First-principles data

Cs4NpS4 (I-42m, No. 121) / r2SCAN+rVV10 / ΔE_hull 72 meV atom⁻¹ / energy of cohesion 3.75 eV atom⁻¹ / ρ 4.20 g/cc / formation energy E_f calculated with spin–orbit coupling (SOC) -1.497 eV atom⁻¹
Na2SrOsO6 (Fm-3m) / DD-r2SCANH / calculated minimum vertical band gap 2.769 eV